Ta2WSiC4 (P3m1) | r2SCAN meta-GGA | cell volume (Z = 1) 103.0 Å³
Nb$_{2}$C (P$\bar{3}$m1, No. 164) | DFT (PBEsol) | cell volume (Z = 1) 41.44 Å³
Ti9GeS16 (P-3m1) | r2SCAN meta-GGA | cell volume 484.1 Å³ | number of formula units Z 1
Zr$_{4}$Si$_{2}$CN (P$\bar{3}$m1, No. 164) | MACE-MPA-0 (machine-learned potential) | cell volume 127.4 Å³ | number of atoms in the cell 8
CaHf$_{2}$Zn$_{9}$ (R$\bar{3}$m, No. 166) | r2SCAN meta-GGA | cell volume (hexagonal axes) 591.1 Å³ | number of formula units Z 3
wurtzite ZnS (P6$_{3}$mc, No. 186) | AM05 | cell volume 77.57 Å³ | number of formula units Z 2 | volume per atom 19.39 Å³
inverse spinel NiFe2O4 (Imma) | DFT (PBEsol) | cell volume 276.1 Å³ | number of atoms in the cell 28
fcc Ti | rev-vdW-DF2 | cell volume 67.57 Å³ | number of atoms in the cell 4